Calculated properties

With r²SCAN, we obtain for a (101)-oriented HfIn surface in #123 (HfIn termination above HfIn) a surface relaxation Δz of the outer Hf atoms (relative to the slab center, outward positive) of -0.10 Å and a surface relaxation Δz of the outer In atoms (relative to the slab center, outward positive) of 0.17 Å. With r²SCAN, we obtain for BaSe3 in #113 a lattice constant a of 7.356 Å, a c lattice constant of 4.283 Å, a ρ_calc of 5.363 g/cm^3, a mean NN distance of 2.630 Å, a minimum distance from Se to its nearest neighbors of 2.381 Å and a maximum first-shell bond length around selenium of 2.381 Å. Experiment gives it a = 7.28, c = 4.25 Å (BaS3 type, X-ray powder diffraction) and a density of 5.52 g/cm³ (BaS3 type, X-ray powder diffraction). With r2SCAN+rVV10, we obtain for SnS in P63mc a reflectance (λ = 450 nm) of 36 %, a reflectance (λ = 550 nm) of 37 %, a reflectance (λ = 633 nm) of 34 % and a reflectance (λ = 650 nm) of 33 %. Calculations on Tl3CrF6 in P21/c with r2SCAN+U shifted to the HSE06 gap yield a direct absorption onset at α = 1 μm⁻¹ of 4.77 eV, a calculated absorption threshold measured from the band-gap energy of 0.33 eV, a direct absorption onset at α = 10 μm⁻¹ of 5.95 eV, a direct absorption coefficient at 589 nm of 0.00 per μm and a maximum theoretical PV efficiency for a 0.5-micrometer-thick absorber (direct absorption only) of 0.0 %. With r2SCAN+U, we obtain for Y2Mn2O7 in Fd-3m a Vzz at the Y nucleus of -13.7 ×10²¹ V/m², an electric field gradient asymmetry η at the yttrium nucleus of 0.00, a Vzz at the Mn nucleus of 2.53 ×10²¹ V/m², an electric field gradient asymmetry η at the manganese nucleus of 0.00, an unsigned quadrupole coupling constant (QCC) of Mn of 20.2 MHz and a max. NQR freq. (Mn) of 6.05 MHz. Calculations on Na5NbO5 in C2/c with HSE06 yield a calculated electronic band gap of 4.2 eV. With r²SCAN, we obtain for KMnTc2O8 in #164 a net magnetization of 0.3 μB/atom. With r²SCAN, we obtain for a (111)-oriented NbRu2Ir surface in #123 (NbRu2Ir termination above NbRu2Ir) a WF of 4.7 eV.